First-principles data

compound & symmetry & case & functional & result \\
\hline
Ge$_4$SPoTe$_2$ & #42 & - & LAK & computed electronic band gap 0.25 eV \\
K$_3$Y$_3$TcO$_8$ & #166 & - & r2SCAN meta-GGA & average electron effective mass 5.40 m0 \\
ordered AlSb$_{0.5}$As$_{0.5}$ & #122 & - & r2SCAN meta-GGA & average total dielectric constant (electronic + ionic) 11.0; average polar optical phonon energy ħω_po 46 meV; average phonon energy ⟨ħω⟩ 27 meV \\
monoclinic Al$_2$O$_3$(100)/DyCl$_3$(001) stack & - & - & r²SCAN+rVV10 & W$_{sep}$ 0.22 J/m2; shortest interatomic distance across the interface 2.90 Å; interface dipole Δ 0.12 eV \\
KLiTe & P-6m2 & - & GGA-PBEsol & static dielectric constant κ 8.3 \\
BeTe(110)/cubic SrZrO$_3$(100) stack, lattice match 2 & - & - & r²SCAN+rVV10 & W$_{sep}$ 0.749 J/m2; shortest interatomic distance across the interface 1.48 Å; interface dipole Δ 2.18 eV \\
ScNbPt$_2$Sn$_2$ & #31 & hole carriers & HSE06 + spin-orbit coupling & S at carrier concentration 1e+18 cm⁻³ and T = 600 K 607 μV K⁻¹; S at carrier concentration 1e+19 cm⁻³ and T = 600 K 410 μV K⁻¹; S at carrier concentration 1e+20 cm⁻³ and T = 600 K 214 μV K⁻¹; S at carrier concentration 1e+21 cm⁻³ and T = 600 K 60 μV K⁻¹ \\
Mg2HfPt3 & P4/mmm & - & MACE-MPA-0 (machine-learned potential) & compression modulus 138 GPa \\